Cs₂NiH₄ in I4/mmm, no. 139, (100) facet, 12.2 Å thick film; r2SCAN; surface ionization energy 2.90 eV